{"formula": "FrAu", "sg": "#221", "xc": "r2SCAN", "bulk elastic modulus [GPa]": 14}